Simulation summary

TaNbCN (R3m)
functional: PET-OMat-S (machine-learned potential)
conventional cell volume (hexagonal axes, 12 atoms): 134.8 Å³